DFT results

crystal  theory  work of separation [J/m²]  shortest distance across [Å]  contact potential [eV]
P4/mmm BaNb7O9(001) on R-3m Sb(01-15)  r2SCAN+rVV10  0.61  2.82  -1.02